{"formula": "tetragonal Ta5Se2", "sg": "I4/mmm", "xc": "r2SCAN", "superconducting gap parameter Δ [meV]": 0.90, "spread in the pairing gap Δ [%]": 100, "superconducting London penetration depth [nm]": 75, "superconducting coherence length [nm]": 46, "Sommerfeld constant γ including the electron-phonon factor (1 + λ) [mJ/(K² mol of formula units)]": 21, "spin-summed density of states at the Fermi energy [per eV per atom]": 0.69}
{"formula": "orthorhombic Al2BaSi2", "sg": "Cmcm", "xc": "r2SCAN", "superconducting gap parameter Δ [meV]": 0.061, "spread in the pairing gap Δ [%]": 200, "superconducting London penetration depth [nm]": 110, "superconducting coherence length [nm]": 1300, "Sommerfeld constant γ including the electron-phonon factor (1 + λ) [mJ/(K² mol of formula units)]": 2.8, "spin-summed density of states at the Fermi energy [per eV per atom]": 0.16}
{"formula": "CaAu5", "sg": "F-43m", "xc": "PBEsol + SOC", "superconducting gap parameter Δ [meV]": 0.019, "superconducting London penetration depth [nm]": 55, "superconducting coherence length [nm]": 5500, "Sommerfeld constant γ including the electron-phonon factor (1 + λ) [mJ/(K² mol of formula units)]": 5.5, "spin-summed density of states at the Fermi energy [per eV per atom]": 0.27, "unscreened plasma energy ħω_pl [eV]": 4.3}
{"formula": "hexagonal Zr5GeSb3", "sg": "P6_3/mcm", "xc": "r2SCAN", "superconducting gap parameter Δ [meV]": 0.038, "superconducting London penetration depth [nm]": 84, "superconducting coherence length [nm]": 1400, "Sommerfeld constant γ including the electron-phonon factor (1 + λ) [mJ/(K² mol of formula units)]": 14, "spin-summed density of states at the Fermi energy [per eV per atom]": 0.47, "unscreened plasma energy ħω_pl [eV]": 2.8}
{"formula": "hexagonal Al3Pd2La", "sg": "P6/mmm", "xc": "r2SCAN", "superconducting gap parameter Δ [meV]": 0.080, "superconducting London penetration depth [nm]": 42, "superconducting coherence length [nm]": 1300, "Sommerfeld constant γ including the electron-phonon factor (1 + λ) [mJ/(K² mol of formula units)]": 8.8, "spin-summed density of states at the Fermi energy [per eV per atom]": 0.43, "unscreened plasma energy ħω_pl [eV]": 5.6}
{"formula": "cubic tantalum monoxide", "sg": "Pm-3m", "xc": "r2SCAN", "superconducting gap parameter Δ [meV]": 0.23, "spread in the pairing gap Δ [%]": 68, "superconducting London penetration depth [nm]": 45, "superconducting coherence length [nm]": 450, "Sommerfeld constant γ including the electron-phonon factor (1 + λ) [mJ/(K² mol of formula units)]": 1.9, "spin-summed density of states at the Fermi energy [per eV per atom]": 0.26}
{"formula": "tetragonal Al4Ca", "sg": "I4/mmm", "xc": "r2SCAN", "superconducting gap parameter Δ [meV]": 0.052, "superconducting London penetration depth [nm]": 50, "superconducting coherence length [nm]": 2300, "Sommerfeld constant γ including the electron-phonon factor (1 + λ) [mJ/(K² mol of formula units)]": 4.6, "spin-summed density of states at the Fermi energy [per eV per atom]": 0.27, "unscreened plasma energy ħω_pl [eV]": 4.7}
{"formula": "L12 Pb3La", "sg": "Pm-3m", "xc": "PBEsol + SOC", "superconducting gap parameter Δ [meV]": 0.54, "spread in the pairing gap Δ [%]": 14, "superconducting London penetration depth [nm]": 53, "superconducting coherence length [nm]": 120, "Sommerfeld constant γ including the electron-phonon factor (1 + λ) [mJ/(K² mol of formula units)]": 14, "spin-summed density of states at the Fermi energy [per eV per atom]": 0.80}
{"formula": "cubic Ga7Pd3", "sg": "Im-3m", "xc": "r2SCAN", "superconducting gap parameter Δ [meV]": 0.023, "superconducting London penetration depth [nm]": 45, "superconducting coherence length [nm]": 6100, "Sommerfeld constant γ including the electron-phonon factor (1 + λ) [mJ/(K² mol of formula units)]": 6.5, "spin-summed density of states at the Fermi energy [per eV per atom]": 0.20, "unscreened plasma energy ħω_pl [eV]": 5.2}
{"formula": "trigonal ditungsten carbide", "sg": "P-31m", "xc": "r2SCAN", "superconducting gap parameter Δ [meV]": 2.2, "spread in the pairing gap Δ [%]": 29, "superconducting London penetration depth [nm]": 57, "superconducting coherence length [nm]": 22, "Sommerfeld constant γ including the electron-phonon factor (1 + λ) [mJ/(K² mol of formula units)]": 8.1, "spin-summed density of states at the Fermi energy [per eV per atom]": 0.54}
{"formula": "LaPt2Zn2", "sg": "I4/mmm", "xc": "r2SCAN", "superconducting gap parameter Δ [meV]": 0.061, "superconducting London penetration depth [nm]": 46, "superconducting coherence length [nm]": 1600, "Sommerfeld constant γ including the electron-phonon factor (1 + λ) [mJ/(K² mol of formula units)]": 7.2, "spin-summed density of states at the Fermi energy [per eV per atom]": 0.41, "unscreened plasma energy ħω_pl [eV]": 5.2}
{"formula": "orthorhombic Ti3HfN4", "sg": "Cmmm", "xc": "PBEsol + SOC", "superconducting gap parameter Δ [meV]": 1.4, "spread in the pairing gap Δ [%]": 41, "superconducting London penetration depth [nm]": 36, "superconducting coherence length [nm]": 60, "Sommerfeld constant γ including the electron-phonon factor (1 + λ) [mJ/(K² mol of formula units)]": 13, "spin-summed density of states at the Fermi energy [per eV per atom]": 0.40}
{"formula": "Sc3Zr3IrTe2", "sg": "P-62m", "xc": "PBEsol + SOC", "superconducting gap parameter Δ [meV]": 0.093, "superconducting London penetration depth [nm]": 87, "superconducting coherence length [nm]": 440, "Sommerfeld constant γ including the electron-phonon factor (1 + λ) [mJ/(K² mol of formula units)]": 23, "spin-summed density of states at the Fermi energy [per eV per atom]": 0.74, "unscreened plasma energy ħω_pl [eV]": 2.8}
{"formula": "rhombohedral Mg17Ba2", "sg": "R-3m", "xc": "r2SCAN", "superconducting gap parameter Δ [meV]": 0.017, "superconducting London penetration depth [nm]": 69, "superconducting coherence length [nm]": 3900, "Sommerfeld constant γ including the electron-phonon factor (1 + λ) [mJ/(K² mol of formula units)]": 36, "spin-summed density of states at the Fermi energy [per eV per atom]": 0.59, "unscreened plasma energy ħω_pl [eV]": 3.3}